First-principles data

Q: What does r²SCAN+rVV10 give for LiTaO2 (P63/mmc)?
A: The cell volume V (8 atoms) is 75.12 Å³.

Q: What does PBE+U give for Gd2Pt3Pd4In16 (Cmmm)?
A: The cell volume V is 1129 Å³ and the number of atoms in the cell is 50.

Q: What does PBEsol give for monoclinic C3 Ta2 Zr1 (#12)?
A: The cell volume V (Z = 2) is 137.9 Å³ and the volume per atom is 11.49 Å³.

Q: What does PBE give for tetragonal Fe2 In1 Sc2 (#127)?
A: The cell volume V (Z = 2) is 180.3 Å³.

Task: estimate the HSE06 result for orthorhombic Al4 As3 Ga1 P2 (#44).
Answer: cell volume V (20 atoms) 436.2 Å³ and volume per atom 21.81 Å³

Q: What does SevenNet-l3i5 (machine-learned potential) give for cubic Co1 Pt1 Si1 (#216)?
A: The cell volume V (12 atoms) is 168.6 Å³.

Task: estimate the HSEsol+SOC result for rock-salt gallium(III) phosphide (#225).
Answer: cell volume V 130.5 Å³, number of atoms in the cell 8 and volume per atom 16.32 Å³

Task: estimate the r2SCAN result for hexagonal Ge1 Lu1 Mo1 (#189).
Answer: cell volume V (9 atoms) 169.7 Å³